crystal  space group  case  method  remark  computed band-gap energy [eV]  experiment
K$_{5}$NaHg$_{3}$PbSn$_{2}$  Amm2  -  HSE06 with spin-orbit coupling  -  0.16  -
LiCa$_{2}$InGe$_{2}$  Pnma  -  HSE06  -  0.32  -
NiMgV$_{2}$O$_{7}$  P2$_{1}$/c  configurationally random alloy  HSE06  -  4.12  -
Ru4CeP12  Im-3  -  HSE06  -  0.33  optical gap 0.2 eV (filled skutterudite, optical)
orthorhombic lanthanum rhodium oxide  -  -  r²SCANh  -  1.73  band gap 1.6 eV
K$_{2}$SCl$_{4}$  I4/mmm  -  HSE06  -  3.43  -
Fe$_{7}$Al$_{27}$N$_{34}$  C222  -  r²SCAN  -  0.82  -
TaNbPdNi  P4mm  -  HSE06  -  0.00  -
GdAtBr$_{2}$  C2/m  -  HSE06  -  3.76  -
TaNb$_{2}$V$_{2}$  Cmcm  -  LDA  -  0.00  -
Nd3VO4Se3  Pm  -  HSE06  4f levels left out  1.93  -
W3S2  I4/mmm  -  GFN1-xTB (tight binding)  -  0.00  -